First-principles data

compound	symmetry	functional	result
ZnPt₃La₂Ge₄	P4̄m2, tetragonal	r2SCAN meta-GGA	Zn 3d electron count per atom (filled states) 9.9; barycentre of the filled part of the Zn 3d band referenced to the Fermi energy -7.63 eV; Ge 4s electron count per atom (filled states) 1.4; barycentre of the filled part of the Ge 4s band referenced to the Fermi energy -9.02 eV; Ge 4p electron count per atom (filled states) 2.9; barycentre of the filled part of the Ge 4p band referenced to the Fermi energy -3.53 eV
Nb₂PS₁₀	P2₁2₁2, orthorhombic	r²SCAN+rVV10	Nb 4d electron count per atom (filled states) 4.0; Nb 4d-band center vs. VBM (occupied states) -3.17 eV; P 3p electron count per atom (filled states) 2.8; S 3p electron count per atom (filled states) 4.3; S 3p-band center vs. VBM (occupied states) -3.76 eV
IrSrO₃	C2/c, monoclinic	r2SCAN meta-GGA	Ir 5d electron count per atom (filled states) 6.8; barycentre of the filled part of the Ir 5d band referenced to the Fermi energy -4.07 eV; O 2p electron count per atom (filled states) 5.0; barycentre of the filled part of the O 2p band referenced to the Fermi energy -4.27 eV
LaPt3Ga5	Pnma	r2SCAN meta-GGA	Ga 4s electron count per atom (filled states) 1.1; barycentre of the filled part of the Ga 4s band referenced to the Fermi energy -6.86 eV; Ga 4p electron count per atom (filled states) 2.1; barycentre of the filled part of the Ga 4p band referenced to the Fermi energy -3.99 eV
La₆GeSi₂	Immm, orthorhombic	r2SCAN meta-GGA	Ge 4p electron count per atom (filled states) 2.9; barycentre of the filled part of the Ge 4p band referenced to the Fermi energy -1.77 eV; Si 3p electron count per atom (filled states) 2.8; barycentre of the filled part of the Si 3p band referenced to the Fermi energy -2.17 eV
KMg6(P3O10)(P2O7)2	P21/m	r2SCAN meta-GGA	K 3p electron count per atom (filled states) 6.0; K 3p-band center vs. VBM (occupied states) -11.14 eV; P 3p electron count per atom (filled states) 1.1; P 3p-band center vs. VBM (occupied states) -5.38 eV; O 2p electron count per atom (filled states) 5.2; O 2p-band center vs. VBM (occupied states) -2.87 eV
KNiFe(PO4)2	P21/c	r²SCAN+U	P 3p electron count per atom (filled states) 1.0; P 3p-band center vs. VBM (occupied states) -5.25 eV; O 2p electron count per atom (filled states) 5.1; O 2p-band center vs. VBM (occupied states) -3.06 eV
Cu₄La	I4̄m2, tetragonal	r2SCAN meta-GGA	La 5d electron count per atom (filled states) 2.5; barycentre of the filled part of the La 5d band referenced to the Fermi energy -2.54 eV; La 4f electron count per atom (filled states) 0.2; barycentre of the filled part of the La 4f band referenced to the Fermi energy -2.12 eV; Cu 3d electron count per atom (filled states) 9.7; barycentre of the filled part of the Cu 3d band referenced to the Fermi energy -3.10 eV
Y4Mg3Mn2	P2/m	r2SCAN meta-GGA	Y 4d electron count per atom (filled states) 2.5; barycentre of the filled part of the Y 4d band referenced to the Fermi energy -1.21 eV; Mn 3d electron count per atom (filled states) 5.5; barycentre of the filled part of the Mn 3d band referenced to the Fermi energy -2.91 eV
Pb2U3Se8	C2/m	r²SCAN+rVV10	Pb 6s electron count per atom (filled states) 1.9; barycentre of the filled part of the Pb 6s band referenced to the Fermi energy -7.94 eV; Pb 6p electron count per atom (filled states) 1.5; U 6d electron count per atom (filled states) 2.4; U 5f electron count per atom (filled states) 2.9; barycentre of the filled part of the U 5f band referenced to the Fermi energy -0.95 eV
In₃Zn₂La₃	Cmcm, orthorhombic	r2SCAN meta-GGA	La 5d electron count per atom (filled states) 2.2; barycentre of the filled part of the La 5d band referenced to the Fermi energy -1.85 eV; La 4f electron count per atom (filled states) 0.1; barycentre of the filled part of the La 4f band referenced to the Fermi energy -1.16 eV; Zn 3d electron count per atom (filled states) 9.9; barycentre of the filled part of the Zn 3d band referenced to the Fermi energy -7.33 eV
FrNbP₂O₈	C2/m, monoclinic	r2SCAN meta-GGA	Nb 4d electron count per atom (filled states) 2.5; Nb 4d-band center vs. VBM (occupied states) -4.75 eV; P 3p electron count per atom (filled states) 1.0; P 3p-band center vs. VBM (occupied states) -4.93 eV; O 2p electron count per atom (filled states) 5.0; O 2p-band center vs. VBM (occupied states) -2.78 eV
C₁₇H₁₄CuN₅S	P1̄, triclinic	r²SCAN+rVV10	Cu 3d electron count per atom (filled states) 9.7; Cu 3d-band center vs. VBM (occupied states) -0.94 eV; C 2p electron count per atom (filled states) 2.5; C 2p-band center vs. VBM (occupied states) -6.41 eV; N 2p electron count per atom (filled states) 3.2; N 2p-band center vs. VBM (occupied states) -6.00 eV
C₃H₆N₆O₅	P2₁/c, monoclinic	r²SCAN+rVV10	C 2p electron count per atom (filled states) 1.9; C 2p-band center vs. VBM (occupied states) -5.28 eV; H 1s electron count per atom (filled states) 0.5; H 1s-band center vs. VBM (occupied states) -7.73 eV; O 2p electron count per atom (filled states) 4.3; O 2p-band center vs. VBM (occupied states) -4.00 eV
Zn₂AuAg	Cm, monoclinic	r2SCAN meta-GGA	Ag 4d electron count per atom (filled states) 9.9; barycentre of the filled part of the Ag 4d band referenced to the Fermi energy -5.35 eV; Au 5d electron count per atom (filled states) 9.8; barycentre of the filled part of the Au 5d band referenced to the Fermi energy -5.04 eV; Zn 3d electron count per atom (filled states) 10; barycentre of the filled part of the Zn 3d band referenced to the Fermi energy -7.84 eV
Sr4Ir3C5	C2/m	r2SCAN meta-GGA	Ir 5d electron count per atom (filled states) 8.0; barycentre of the filled part of the Ir 5d band referenced to the Fermi energy -2.48 eV; C 2p electron count per atom (filled states) 3.4; barycentre of the filled part of the C 2p band referenced to the Fermi energy -4.54 eV
MoWTe₂Se₂	P3̄m1, trigonal	r²SCAN+rVV10	W 5d electron count per atom (filled states) 4.9; W 5d-band center vs. VBM (occupied states) -3.28 eV; Mo 4d electron count per atom (filled states) 5.5; Mo 4d-band center vs. VBM (occupied states) -2.26 eV; Te 5s electron count per atom (filled states) 1.8; Te 5s-band center vs. VBM (occupied states) -11.29 eV
BaMn2Al9	P6/mmm	r2SCAN meta-GGA	Ba 5p electron count per atom (filled states) 5.9; barycentre of the filled part of the Ba 5p band referenced to the Fermi energy -13.84 eV; Mn 3d electron count per atom (filled states) 6.1; barycentre of the filled part of the Mn 3d band referenced to the Fermi energy -2.01 eV; Al 3p electron count per atom (filled states) 2.2; barycentre of the filled part of the Al 3p band referenced to the Fermi energy -3.28 eV
Y2TiPt3Al4	P-4m2	r2SCAN meta-GGA	Y 4d electron count per atom (filled states) 2.0; barycentre of the filled part of the Y 4d band referenced to the Fermi energy -2.35 eV; Ti 3d electron count per atom (filled states) 2.9; barycentre of the filled part of the Ti 3d band referenced to the Fermi energy -1.39 eV; Pt 5d electron count per atom (filled states) 9.0; barycentre of the filled part of the Pt 5d band referenced to the Fermi energy -3.98 eV
Au₅Rh₂La₅	C2/m, monoclinic	r2SCAN meta-GGA	La 5d electron count per atom (filled states) 2.1; barycentre of the filled part of the La 5d band referenced to the Fermi energy -2.53 eV; La 4f electron count per atom (filled states) 0.2; barycentre of the filled part of the La 4f band referenced to the Fermi energy -2.26 eV; Rh 4d electron count per atom (filled states) 8.4; barycentre of the filled part of the Rh 4d band referenced to the Fermi energy -2.11 eV
Zn₃Ir₂Ba	Cmcm, orthorhombic	r2SCAN meta-GGA	Ba 5p electron count per atom (filled states) 6.0; barycentre of the filled part of the Ba 5p band referenced to the Fermi energy -13.72 eV; Ir 5d electron count per atom (filled states) 8.6; barycentre of the filled part of the Ir 5d band referenced to the Fermi energy -2.22 eV; Zn 3d electron count per atom (filled states) 10; barycentre of the filled part of the Zn 3d band referenced to the Fermi energy -7.12 eV
CaSn2Sb2	R-3m	r²SCAN+rVV10	Sn 5s electron count per atom (filled states) 1.7; barycentre of the filled part of the Sn 5s band referenced to the Fermi energy -7.34 eV; Sn 5p electron count per atom (filled states) 2.3; Sb 5s electron count per atom (filled states) 1.7; barycentre of the filled part of the Sb 5s band referenced to the Fermi energy -9.98 eV; Sb 5p electron count per atom (filled states) 4.0
SnCoNiF₆	P312, trigonal	r²SCAN+U	Sn 5p electron count per atom (filled states) 0.6; Sn 5p-band center vs. VBM (occupied states) -5.10 eV; F 2p electron count per atom (filled states) 5.7; F 2p-band center vs. VBM (occupied states) -4.56 eV
ZnCoFe₁₄	Cmmm, orthorhombic	r2SCAN meta-GGA	Fe 3d electron count per atom (filled states) 6.8; barycentre of the filled part of the Fe 3d band referenced to the Fermi energy -2.37 eV; Co 3d electron count per atom (filled states) 7.8; barycentre of the filled part of the Co 3d band referenced to the Fermi energy -2.58 eV; Zn 3d electron count per atom (filled states) 9.9; barycentre of the filled part of the Zn 3d band referenced to the Fermi energy -7.48 eV
AlGa₂Ca	Pnma, orthorhombic	r2SCAN meta-GGA	Ga 4s electron count per atom (filled states) 1.1; barycentre of the filled part of the Ga 4s band referenced to the Fermi energy -6.51 eV; Ga 4p electron count per atom (filled states) 2.6; barycentre of the filled part of the Ga 4p band referenced to the Fermi energy -2.69 eV; Al 3p electron count per atom (filled states) 2.2; barycentre of the filled part of the Al 3p band referenced to the Fermi energy -3.42 eV
Ga₂Zn₂Ag₇	Imm2, orthorhombic	r2SCAN meta-GGA	Ag 4d electron count per atom (filled states) 9.8; barycentre of the filled part of the Ag 4d band referenced to the Fermi energy -5.21 eV; Zn 3d electron count per atom (filled states) 10; barycentre of the filled part of the Zn 3d band referenced to the Fermi energy -7.79 eV; Ga 4s electron count per atom (filled states) 1.5; barycentre of the filled part of the Ga 4s band referenced to the Fermi energy -6.71 eV
In₂Cu₃Pt₃	Pmmm, orthorhombic	r2SCAN meta-GGA	Pt 5d electron count per atom (filled states) 9.1; barycentre of the filled part of the Pt 5d band referenced to the Fermi energy -3.44 eV; Cu 3d electron count per atom (filled states) 9.7; barycentre of the filled part of the Cu 3d band referenced to the Fermi energy -2.94 eV; In 5s electron count per atom (filled states) 1.2; barycentre of the filled part of the In 5s band referenced to the Fermi energy -6.65 eV
water	Cmc2₁, orthorhombic	r²SCAN+rVV10	H 1s electron count per atom (filled states) 0.4; H 1s-band center vs. VBM (occupied states) -5.54 eV; O 2p electron count per atom (filled states) 5.0; O 2p-band center vs. VBM (occupied states) -2.41 eV
PtNiFe	Cc, monoclinic	r2SCAN meta-GGA	Fe 3d electron count per atom (filled states) 6.5; barycentre of the filled part of the Fe 3d band referenced to the Fermi energy -3.48 eV; Ni 3d electron count per atom (filled states) 8.8; barycentre of the filled part of the Ni 3d band referenced to the Fermi energy -1.89 eV; Pt 5d electron count per atom (filled states) 9.1; barycentre of the filled part of the Pt 5d band referenced to the Fermi energy -3.92 eV
In₅Pt₂Sc₄	P2/m, monoclinic	r2SCAN meta-GGA	Sc 3d electron count per atom (filled states) 1.8; barycentre of the filled part of the Sc 3d band referenced to the Fermi energy -2.17 eV; Pt 5d electron count per atom (filled states) 8.9; barycentre of the filled part of the Pt 5d band referenced to the Fermi energy -3.84 eV; In 5s electron count per atom (filled states) 1.2; barycentre of the filled part of the In 5s band referenced to the Fermi energy -5.65 eV
PdIrRhNi	P4mm, tetragonal	r2SCAN meta-GGA	Ni 3d electron count per atom (filled states) 8.7; barycentre of the filled part of the Ni 3d band referenced to the Fermi energy -1.98 eV; Rh 4d electron count per atom (filled states) 8.2; barycentre of the filled part of the Rh 4d band referenced to the Fermi energy -3.00 eV; Ir 5d electron count per atom (filled states) 7.8; barycentre of the filled part of the Ir 5d band referenced to the Fermi energy -3.85 eV
Y4PI5	C2/m	r²SCAN+rVV10	Y 4d electron count per atom (filled states) 2.2; P 3p electron count per atom (filled states) 3.8; barycentre of the filled part of the P 3p band referenced to the Fermi energy -3.76 eV; I 5p electron count per atom (filled states) 5.3; barycentre of the filled part of the I 5p band referenced to the Fermi energy -4.97 eV